Calculated properties

Mn$_5$In$_3$O$_{12}$ (P1) | r²SCAN+U | compression modulus: 174 GPa
La$_2$Rh$_4$FeBi$_3$ (P$\bar{4}$m2) | MACE-MPA-0 (machine-learned potential) (remark: not the ground state) | compression modulus: 97 GPa
MnAl (Pnma) | r2SCAN | compression modulus: 101 GPa
Ba$_3$ScRu$_2$O$_9$ (P$\bar{3}$m1) | r2SCAN | compression modulus: 167 GPa
La$_6$PSe$_2$S$_3$ (C2/m) | r²SCAN+rVV10 | compression modulus: 82 GPa
CaRuN$_3$ (P2/m) | r2SCAN | compression modulus: 88 GPa
Gd$_2$Rh$_6$BC (Fm$\bar{3}$m) | MACE-MPA-0 (machine-learned potential) | compression modulus: 180 GPa
Sr$_5$As$_4$ (Cmce) | r²SCAN+rVV10 | compression modulus: 44 GPa